Simulation summary

ZnGe2F6 in C2/c, holes by HSE06 + spin-orbit coupling -> S (900 K, doping 1e+18 cm⁻³) 715 μV K⁻¹, S (900 K, doping 1e+19 cm⁻³) 517 μV K⁻¹, S (900 K, doping 1e+20 cm⁻³) 320 μV K⁻¹, S (900 K, doping 1e+21 cm⁻³) 136 μV K⁻¹
fergusonite neodymium niobate, holes by HSE06 hybrid DFT -> S (900 K, doping 1e+18 cm⁻³) 814 μV K⁻¹, S (900 K, doping 1e+19 cm⁻³) 616 μV K⁻¹, S (900 K, doping 1e+20 cm⁻³) 418 μV K⁻¹, S (900 K, doping 1e+21 cm⁻³) 227 μV K⁻¹
Ga6 O14 Sr5 in P2<sub>1</sub>/c, electrons by HSE06 + spin-orbit coupling -> S (900 K, doping 1e+18 cm⁻³) -510 μV K⁻¹, S (900 K, doping 1e+19 cm⁻³) -314 μV K⁻¹, S (900 K, doping 1e+20 cm⁻³) -138 μV K⁻¹
Al2 Ru3 Si3 in P-1, holes by HSE06 + spin-orbit coupling -> S (900 K, doping 1e+18 cm⁻³) 346 μV K⁻¹, S (900 K, doping 1e+19 cm⁻³) 364 μV K⁻¹, S (900 K, doping 1e+20 cm⁻³) 212 μV K⁻¹, S (900 K, doping 1e+21 cm⁻³) 77 μV K⁻¹
Cd4 F6 O1 in P4<sub>2</sub>/nmc, holes by HSE06 + spin-orbit coupling (remark: The holes are so heavy that they may hop rather than move in bands, which the calculation assumes) -> S (900 K, doping 1e+18 cm⁻³) 868 μV K⁻¹, S (900 K, doping 1e+19 cm⁻³) 670 μV K⁻¹, S (900 K, doping 1e+20 cm⁻³) 471 μV K⁻¹, S (900 K, doping 1e+21 cm⁻³) 272 μV K⁻¹
SrAs<sub>3</sub> (strontium triarsenide) in C2/m, electrons by r²SCAN + spin-orbit coupling (remark: The undoped crystal's own electrons and holes change the coefficient by 10 μV/K or more up to 10²⁰ per cm³ at 300 K, up to 10²⁰ at 600 K and up to 10²⁰ at 900 K, and the second set's often at heavier doping and lower temperature too. Those values, of which some even have their sign reversed, hang on the overlap, and on giving electrons and holes the same relaxation time. r2SCAN can close a real gap) -> S (900 K, doping 1e+18 cm⁻³) -8 μV K⁻¹, S (900 K, doping 1e+19 cm⁻³) -10 μV K⁻¹, S (900 K, doping 1e+20 cm⁻³) -34 μV K⁻¹, S (900 K, doping 1e+21 cm⁻³) -92 μV K⁻¹
Al1 F9 Sc2 in P-3m1, holes by r²SCAN + spin-orbit coupling -> S (900 K, doping 1e+18 cm⁻³) 893 μV K⁻¹, S (900 K, doping 1e+19 cm⁻³) 695 μV K⁻¹, S (900 K, doping 1e+20 cm⁻³) 497 μV K⁻¹, S (900 K, doping 1e+21 cm⁻³) 298 μV K⁻¹
Er1 Li1 O2 in P2<sub>1</sub>/c, holes by r²SCAN + spin-orbit coupling -> S (900 K, doping 1e+18 cm⁻³) 832 μV K⁻¹, S (900 K, doping 1e+19 cm⁻³) 634 μV K⁻¹, S (900 K, doping 1e+20 cm⁻³) 435 μV K⁻¹, S (900 K, doping 1e+21 cm⁻³) 235 μV K⁻¹